Calculated properties

Crystal	Symmetry	Case	Theory	Remark	Absolute Seebeck coefficient S(T = 300 K) at doping level N = 1e+18 cm⁻³ [μV/K]	Absolute Seebeck coefficient S(T = 300 K) at doping level N = 1e+19 cm⁻³ [μV/K]	Absolute Seebeck coefficient S(T = 300 K) at doping level N = 1e+20 cm⁻³ [μV/K]	Absolute Seebeck coefficient S(T = 300 K) at doping level N = 1e+21 cm⁻³ [μV/K]
orthorhombic ZnAs	Pbca, no. 61	conduction electrons	r²SCAN + SOC	The undoped crystal's own electrons and holes change the coefficient by 10 μV/K or more up to 10¹⁸ per cm³ at 600 K and up to 10¹⁹ at 900 K, and the second set's often at heavier doping and lower temperature too. Those values hang on the gap, and on giving electrons and holes the same relaxation time. r2SCAN usually makes a gap too narrow. HSE06 gives these bands a gap of 0.90 eV	-462	-268	-107	-31